First-principles data

vdW-DF-cx gives Sb1 Sc1 Te1 in P4/nmm a ΔH_f of -0.9 eV per atom. LDA predicts that BaSrTe2 (barium strontium telluride) in P4/mmm has a volume of 38 Å^3/atom. r²SCAN+rVV10 gives VMoTe4 in P-6m2 a vanadium electric field gradient (V_zz) of -4.90 ×10²¹ V/m², a quadrupole asymmetry parameter for vanadium of 0.00, an unsigned quadrupole coupling constant (QCC) of V of 6.16 MHz, a V NQR frequency ν_NQR (highest line) of 1.32 MHz, a molybdenum electric field gradient (V_zz) of -7.61 ×10²¹ V/m² and a quadrupole asymmetry parameter for molybdenum of 0.00. HSE predicts that a H interstitial in half-Heusler TaRuSb has a (0/+) level relative to the valence band maximum of 1.29 eV and a (0/+) level's depth below the conduction band minimum of 0.00 eV. r²SCAN predicts that C2 Nb4 Sb1 Zn1 in P-6m2 has an antimony electric field gradient (V_zz) of -14.1 ×10²¹ V/m², a quadrupole asymmetry parameter for antimony of 0.00, an unsigned quadrupole coupling constant (QCC) of Sb of 185 MHz and a Sb NQR frequency ν_NQR (highest line) of 55.5 MHz. r²SCAN predicts that Ba2Pt3ZnGa4 in P-4m2 has a plasma energy ħω_p of 4.21 eV, a Fermi velocity v_F (rms) of 5.35 ×10⁵ m/s, a ρ_0 × λ of 15.2 ×10⁻¹⁶ Ω m², an ω_p,min of 2.82 eV, a largest principal value of ω_p of 4.75 eV and a ρλ along the most favorable axis of 11.8 ×10⁻¹⁶ Ω m². r²SCAN+U gives As1 Cu1 O6 Pt1 in C2/c an As 4p orbital occupancy per atom of 1.1, a band center ε_4p − E_F of occupied As states of -6.27 eV, an O 2p orbital occupancy per atom of 4.9 and a band center ε_2p − E_F of occupied O states of -3.72 eV. r²SCAN+rVV10 predicts that C9H6BrNO in P21/c has a conduction-band effective mass along the [101] axis of 1.9 mₑ, an electron effective mass along a direction 24° from [001] of 21 mₑ and a m_e*[010] of 27 mₑ. r²SCAN predicts that BiScS3 (bismuth scandium sulfide) in R3c (at 300 K) has a cubic force at classical thermal amplitudes (% of harmonic) of 21, a four-phonon percentage of the total scattering rate of heat-carrying phonons of 10 and a wave-like tunneling share of κ_L in percent of 16. PET-MAD, harmonic, on a structure that the potential relaxed and DFT didn't predicts that GaB (gallium boride) in Im-3 has a wavenumber of the lowest-lying q = 0 optical phonon computed with an ML potential (negative for an unstable mode) of 69 cm⁻¹, a highest Γ-point phonon frequency without LO-TO splitting (machine-learning potential) of 938 cm⁻¹, a lowest phonon frequency at cell-doubling wavevectors from a machine-learning potential (negative if imaginary) of 32 cm⁻¹, a MLIP minimum phonon frequency ω_min (negative if imaginary, otherwise 0) of 0 cm⁻¹, a maximum phonon frequency (machine-learning potential) of 938 cm⁻¹ and an average vibrational frequency calculated with a machine-learned force field of 411 cm⁻¹. EAM (force field) gives Pt5Ag in P4/mmm a lowest zone-centre optic mode frequency (negative when imaginary) of 44.93 cm⁻¹. r²SCAN+U+rVV10 gives a (10-16)-oriented surface of AgRhO2 (silver rhodium oxide) in P63/mmc (remark: may be polar) a surface energy per unit area of 1.7 J m-2. r²SCAN gives intermetallic Ta2FePtSn2 in I-42d (at 600 K) a phonon frequency at which cumulative κ_lat reaches 50% of the total of 56 cm⁻¹ and a phonon frequency at which cumulative κ_lat reaches 90% of the total of 126 cm⁻¹. r²SCAN gives NaTlS2 in R-3m a phonon free energy F_ph(50 K) of 27 meV atom⁻¹, a phonon free energy F_ph(100 K) of 22 meV atom⁻¹, a phonon free energy F_ph(200 K) of 0.0 meV atom⁻¹, a phonon free energy F_ph(298 K) of -33 meV atom⁻¹, a phonon free energy F_ph(600 K) of -177 meV atom⁻¹ and a phonon free energy F_ph(1000 K) of -429 meV atom⁻¹. r²SCAN predicts that Sc3Ni8Pt in R3m has a volume of 13 Å^3/atom. r²SCAN predicts that intermetallic Y2In in P63/mmc (remark: the magnetic order is undecided) has a maximum local magnetic moment of 0.34 μ_B, a J_s of 0.00 T, a magnitude of the spin polarization at the Fermi level of 0.00 % and an E(lowest non-FM order) − E(FM) of -3 meV per magnetic atom.